Computed values

## pyrite-type SiN2, N-site O
r2SCAN with HSE06 band edges results
ZPL position for electron capture by a center of charge 0: 4.15 eV
dFC (electron capture, initial charge state 0): 1.18 eV
mean phonon energy of the q → q − 1 electron-capture transition with q = 0: 95 meV
HR factor S, lower limit (e⁻ capture, charge state 0): 12.3
classical barrier for nonradiative electron capture in the 0 charge state: 1.87 eV
emission peak energy for radiative electron capture in charge state 0: 2.97 eV

## AgBi3O10P2 (space group P1, #1), Bi vacancy, at (0.18, 0.59, 0.07), Wyckoff 1a
r2SCAN with HSE06 band edges results
ZPL position for electron capture by a center of charge -2: 2.13 eV
dFC (electron capture, initial charge state -2): 0.93 eV
mean phonon energy of the q → q − 1 electron-capture transition with q = -2: 58 meV
classical barrier for nonradiative electron capture in the -2 charge state: 0.39 eV
emission peak energy for radiative electron capture in charge state -2: 1.20 eV
emission FWHM at 300 K for electron capture in charge state -2: 0.61 eV

## rhombohedral lithium niobate (space group R3c, #161), Li-site Zr
DD-RSH-CAM results
ZPL for capture of a valence-band hole (initial charge state +2): 4.69 eV
lattice relaxation energy for hole capture by the +2 charge state: 0.73 eV
average phonon energy for hole capture in charge state +2: 97 meV
Huang–Rhys factor (lower bound) for hole capture in the +2 charge state: 7.5
classical hole capture barrier (q = +2): 5.35 eV
free-to-bound emission peak (radiative hole capture, initial q = +2): 3.96 eV

## Ba2SrWO6 (space group R-3), V on W's site
r2SCAN with HSE06 band edges results
ZPL position for electron capture by a center of charge 0: 2.97 eV
dFC (electron capture, initial charge state 0): 1.59 eV
mean phonon energy of the q → q − 1 electron-capture transition with q = 0: 54 meV
HR factor S, lower limit (e⁻ capture, charge state 0): 29.5
classical barrier for nonradiative electron capture in the 0 charge state: 0.30 eV
emission peak energy for radiative electron capture in charge state 0: 1.37 eV

## BeCdSe2 (space group Pna21, #33), Be-site Li
r2SCAN with HSE06 band edges results
remark: further charges may be stable
ZPL position for electron capture by a center of charge 0: 2.33 eV
dFC (electron capture, initial charge state 0): 0.46 eV
mean phonon energy of the q → q − 1 electron-capture transition with q = 0: 34 meV
HR factor S, lower limit (e⁻ capture, charge state 0): 13.5
classical barrier for nonradiative electron capture in the 0 charge state: 1.94 eV
emission peak energy for radiative electron capture in charge state 0: 1.88 eV

## Al2Ge2O7 (space group C2/c, #15), O-site F, site multiplicity 4, Wyckoff letter e, coordinates 0 0.67 0.25
r2SCAN with HSE06 band edges results
ZPL for capture of a valence-band hole (initial charge state -1): 3.40 eV

## Cu2CdSiTe2Se2 (space group Fmm2), P on Si's site
r2SCAN+rVV10 with HSE06 band edges results
ZPL for capture of a valence-band hole (initial charge state 0): 0.74 eV
lattice relaxation energy for hole capture by the 0 charge state: 0.19 eV
average phonon energy for hole capture in charge state 0: 16 meV
Huang–Rhys factor (lower bound) for hole capture in the 0 charge state: 12.1
classical hole capture barrier (q = 0): 0.38 eV
free-to-bound emission peak (radiative hole capture, initial q = 0): 0.55 eV

## CsK2HoP2O8 (space group P-3m1, #164), Ho-site Zr
r2SCAN with HSE06 band edges results
ZPL for capture of a valence-band hole (initial charge state 0): 5.10 eV
lattice relaxation energy for hole capture by the 0 charge state: 1.11 eV
average phonon energy for hole capture in charge state 0: 99 meV
Huang–Rhys factor (lower bound) for hole capture in the 0 charge state: 11.2
free-to-bound emission peak (radiative hole capture, initial q = 0): 3.99 eV

## Al2SiTe (space group I-42d, #122), Al-site Ti
r2SCAN+rVV10 with HSE06 band edges results
ZPL position for electron capture by a center of charge +1: 0.95 eV
dFC (electron capture, initial charge state +1): 0.11 eV
emission peak energy for radiative electron capture in charge state +1: 0.84 eV
emission FWHM at 300 K for electron capture in charge state +1: 0.18 eV

## orpiment (arsenic trisulfide), As-site Sn, site multiplicity 4, Wyckoff letter e, coordinates 0.38 0.18 0.01
r2SCAN+rVV10 with HSE06 band edges results
ZPL position for electron capture by a center of charge 0: 1.68 eV
dFC (electron capture, initial charge state 0): 0.43 eV
mean phonon energy of the q → q − 1 electron-capture transition with q = 0: 28 meV
HR factor S, lower limit (e⁻ capture, charge state 0): 15.6
classical barrier for nonradiative electron capture in the 0 charge state: 0.91 eV
emission peak energy for radiative electron capture in charge state 0: 1.25 eV

## hexagonal boron nitride, interstitial Al
r2SCAN+rVV10 with HSE06 band edges results
remark: further charges may be stable
ZPL position for electron capture by a center of charge +3: 3.72 eV
dFC (electron capture, initial charge state +3): 1.19 eV
mean phonon energy of the q → q − 1 electron-capture transition with q = +3: 46 meV
HR factor S, lower limit (e⁻ capture, charge state +3): 26.2
classical barrier for nonradiative electron capture in the +3 charge state: 1.34 eV
emission peak energy for radiative electron capture in charge state +3: 2.53 eV

## In3AlP4 (space group P-43m), interstitial P
r2SCAN with HSE06 band edges results
ZPL for capture of a valence-band hole (initial charge state 0): 1.09 eV
lattice relaxation energy for hole capture by the 0 charge state: 0.79 eV

## calcium bismuth tantalate (space group Cmc21, #36), Bi-site Sn
r2SCAN with HSE06 band edges results
ZPL for capture of a valence-band hole (initial charge state -1): 2.29 eV
lattice relaxation energy for hole capture by the -1 charge state: 1.11 eV
average phonon energy for hole capture in charge state -1: 45 meV
Huang–Rhys factor (lower bound) for hole capture in the -1 charge state: 24.3
classical hole capture barrier (q = -1): 0.32 eV
free-to-bound emission peak (radiative hole capture, initial q = -1): 1.18 eV

## RhZnF5 (space group C2/c, #15), F-site S, site multiplicity 4, Wyckoff letter e, coordinates 0 0.12 0.25
r2SCAN with HSE06 band edges results
ZPL for capture of a valence-band hole (initial charge state -1): 2.15 eV
free-to-bound emission peak (radiative hole capture, initial q = -1): 1.46 eV

## GeAsSe (space group Pnna, #52), Se-site N
HSE06 hybrid DFT results
ZPL position for electron capture by a center of charge 0: 1.43 eV
dFC (electron capture, initial charge state 0): 0.37 eV
mean phonon energy of the q → q − 1 electron-capture transition with q = 0: 34 meV
HR factor S, lower limit (e⁻ capture, charge state 0): 11.0
classical barrier for nonradiative electron capture in the 0 charge state: 0.76 eV
emission peak energy for radiative electron capture in charge state 0: 1.06 eV

## rock-salt strontium sulfide, S vacancy
r2SCAN+rVV10 with HSE06 band edges results
remark: further charges may be stable
ZPL position for electron capture by a center of charge +2: 1.95 eV
dFC (electron capture, initial charge state +2): 0.48 eV
mean phonon energy of the q → q − 1 electron-capture transition with q = +2: 25 meV
HR factor S, lower limit (e⁻ capture, charge state +2): 19.4
classical barrier for nonradiative electron capture in the +2 charge state: 1.13 eV
emission peak energy for radiative electron capture in charge state +2: 1.47 eV

## La2O4 (space group C2/m, #12), O vacancy, 4i site at (0.15, 0, 0.86)
r2SCAN with HSE06 band edges results
remark: further charges may be stable
ZPL position for electron capture by a center of charge -1: 3.04 eV
dFC (electron capture, initial charge state -1): 0.80 eV
mean phonon energy of the q → q − 1 electron-capture transition with q = -1: 57 meV
classical barrier for nonradiative electron capture in the -1 charge state: 1.55 eV
emission peak energy for radiative electron capture in charge state -1: 2.23 eV
emission FWHM at 300 K for electron capture in charge state -1: 0.56 eV

## thortveitite-type scandium disilicate, Si-site Al
r2SCAN with HSE06 band edges results
ZPL position for electron capture by a center of charge 0: 5.11 eV
dFC (electron capture, initial charge state 0): 1.06 eV
mean phonon energy of the q → q − 1 electron-capture transition with q = 0: 74 meV
HR factor S, lower limit (e⁻ capture, charge state 0): 14.3
classical barrier for nonradiative electron capture in the 0 charge state: 3.90 eV
emission peak energy for radiative electron capture in charge state 0: 4.06 eV

## scandium tantalate (space group Pnc2, #30), O vacancy, Wyckoff 4c, x = 0.19, y = 0.21, z = 0.29
r2SCAN with HSE06 band edges results
remark: further charges may be stable
ZPL for capture of a valence-band hole (initial charge state +1): 3.63 eV
lattice relaxation energy for hole capture by the +1 charge state: 1.03 eV
average phonon energy for hole capture in charge state +1: 60 meV
Huang–Rhys factor (lower bound) for hole capture in the +1 charge state: 17.0
classical hole capture barrier (q = +1): 1.64 eV
free-to-bound emission peak (radiative hole capture, initial q = +1): 2.60 eV

## HfZr3O8 (space group I-42m), interstitial Zr
r2SCAN with HSE06 band edges results
remark: further charges may be stable
ZPL for capture of a valence-band hole (initial charge state +2): 3.59 eV
lattice relaxation energy for hole capture by the +2 charge state: 0.62 eV
average phonon energy for hole capture in charge state +2: 65 meV
Huang–Rhys factor (lower bound) for hole capture in the +2 charge state: 9.6
classical hole capture barrier (q = +2): 3.56 eV
free-to-bound emission peak (radiative hole capture, initial q = +2): 2.97 eV

## ZnTiB2O6 (space group P21/c, #14), B vacancy
r2SCAN with HSE06 band edges results
ZPL for capture of a valence-band hole (initial charge state -2): 2.35 eV
classical hole capture barrier (q = -2): 0.02 eV

## cuprite (cuprous oxide), O-site F
HSE06 hybrid DFT results
ZPL position for electron capture by a center of charge 0: 1.27 eV
dFC (electron capture, initial charge state 0): 0.13 eV
mean phonon energy of the q → q − 1 electron-capture transition with q = 0: 34 meV
HR factor S, lower limit (e⁻ capture, charge state 0): 3.7
classical barrier for nonradiative electron capture in the 0 charge state: 2.62 eV
emission peak energy for radiative electron capture in charge state 0: 1.15 eV

## V2MgAg2BaO8 (space group P-3, #147), Ag vacancy
r2SCAN with HSE06 band edges results
remark: further charges may be stable
ZPL position for electron capture by a center of charge 0: 3.49 eV
dFC (electron capture, initial charge state 0): 1.09 eV
mean phonon energy of the q → q − 1 electron-capture transition with q = 0: 51 meV
HR factor S, lower limit (e⁻ capture, charge state 0): 21.5
emission peak energy for radiative electron capture in charge state 0: 2.40 eV

## zinc thiogallate (space group P-42m, #111), S vacancy
r2SCAN with HSE06 band edges results
ZPL position for electron capture by a center of charge +2: 1.66 eV
dFC (electron capture, initial charge state +2): 0.94 eV
mean phonon energy of the q → q − 1 electron-capture transition with q = +2: 16 meV
HR factor S, lower limit (e⁻ capture, charge state +2): 59.1
classical barrier for nonradiative electron capture in the +2 charge state: 0.14 eV
emission peak energy for radiative electron capture in charge state +2: 0.72 eV

## chalcopyrite silver gallium selenide (space group I-42d, #122), Se vacancy
r2SCAN+rVV10 with HSE06 band edges results
ZPL for capture of a valence-band hole (initial charge state -1): 1.08 eV
lattice relaxation energy for hole capture by the -1 charge state: 0.21 eV
average phonon energy for hole capture in charge state -1: 19 meV
Huang–Rhys factor (lower bound) for hole capture in the -1 charge state: 11.1
classical hole capture barrier (q = -1): 0.92 eV
free-to-bound emission peak (radiative hole capture, initial q = -1): 0.87 eV

## palladium tetrafluoride (space group Fdd2, #43), Pd self-interstitial
r2SCAN with HSE06 band edges results
remark: further charges may be stable
ZPL position for electron capture by a center of charge +2: 1.91 eV
dFC (electron capture, initial charge state +2): 0.17 eV
mean phonon energy of the q → q − 1 electron-capture transition with q = +2: 47 meV
HR factor S, lower limit (e⁻ capture, charge state +2): 3.7
classical barrier for nonradiative electron capture in the +2 charge state: 4.41 eV
emission peak energy for radiative electron capture in charge state +2: 1.74 eV

## Mo3InLiO8 (space group P3m1, #156), O-site N, crystallographic site 3d, (x, y, z) = (0.5, 0.5, 0.32)
r2SCAN with HSE06 band edges results
ZPL position for electron capture by a center of charge 0: 1.54 eV
dFC (electron capture, initial charge state 0): 0.52 eV
mean phonon energy of the q → q − 1 electron-capture transition with q = 0: 66 meV
HR factor S, lower limit (e⁻ capture, charge state 0): 7.9
classical barrier for nonradiative electron capture in the 0 charge state: 0.50 eV
emission peak energy for radiative electron capture in charge state 0: 1.02 eV

## K4Er3ScO8 (space group R-3m), Zr on Er's site
r2SCAN with HSE06 band edges results
remark: further charges may be stable
ZPL for capture of a valence-band hole (initial charge state 0): 4.61 eV
lattice relaxation energy for hole capture by the 0 charge state: 1.10 eV
average phonon energy for hole capture in charge state 0: 61 meV
Huang–Rhys factor (lower bound) for hole capture in the 0 charge state: 17.8
classical hole capture barrier (q = 0): 2.82 eV
free-to-bound emission peak (radiative hole capture, initial q = 0): 3.52 eV

## CdZn3O4 (space group Pmn21), Cd vacancy
r2SCAN with HSE06 band edges results
ZPL position for electron capture by a center of charge -1: 0.77 eV
dFC (electron capture, initial charge state -1): 0.45 eV
mean phonon energy of the q → q − 1 electron-capture transition with q = -1: 49 meV
HR factor S, lower limit (e⁻ capture, charge state -1): 9.3
classical barrier for nonradiative electron capture in the -1 charge state: 0.06 eV

## lithium orthothioborate (space group Pnma, #62), Li-site Ce, Wyckoff 8d, x = 0.17, y = 0.51, z = 0.6
r2SCAN with HSE06 band edges results
ZPL for capture of a valence-band hole (initial charge state +1): 2.29 eV
lattice relaxation energy for hole capture by the +1 charge state: 1.15 eV
average phonon energy for hole capture in charge state +1: 44 meV
classical hole capture barrier (q = +1): 0.28 eV
free-to-bound emission peak (radiative hole capture, initial q = +1): 1.13 eV
emission linewidth at 300 K for hole capture by the +1 charge state: 0.64 eV

## TaSmNaKO5 (space group P4/nmm, #129), O vacancy, Wyckoff 8j, x = 0.02, y = 0.02, z = 0.67
r2SCAN with HSE06 band edges results
remark: further charges may be stable
ZPL for capture of a valence-band hole (initial charge state +1): 3.78 eV
lattice relaxation energy for hole capture by the +1 charge state: 1.94 eV
average phonon energy for hole capture in charge state +1: 41 meV
Huang–Rhys factor (lower bound) for hole capture in the +1 charge state: 47.0
classical hole capture barrier (q = +1): 0.44 eV
free-to-bound emission peak (radiative hole capture, initial q = +1): 1.84 eV

## chalcopyrite zinc tin nitride (space group I-42d, #122), Sn-site Ni
r2SCAN with HSE06 band edges results
ZPL for capture of a valence-band hole (initial charge state 0): 0.66 eV
lattice relaxation energy for hole capture by the 0 charge state: 0.11 eV
free-to-bound emission peak (radiative hole capture, initial q = 0): 0.55 eV
emission linewidth at 300 K for hole capture by the 0 charge state: 0.18 eV